Computed values

Calculations on KCdP in P4/nmm with HSE yield a theoretical lowest direct bandgap of 1.29 eV.
With HSE, we obtain for triclinic Pd$_2$SeS$_3$ in P1 a theoretical lowest direct bandgap of 1.75 eV.
With HSE, we obtain for orthorhombic Ac$_3$AlO$_6$ in Cmc2$_1$ a theoretical lowest direct bandgap of 5.18 eV, a volumetric mass density of 7.85 g/cc and an energy relative to the most stable decomposition products of 16 meV/atom.
With HSE, we obtain for tetragonal FrLaO$_2$ in I-42d a theoretical lowest direct bandgap of 3.35 eV, a volumetric mass density of 5.96 g/cc and an energy relative to the most stable decomposition products of 37 meV/atom.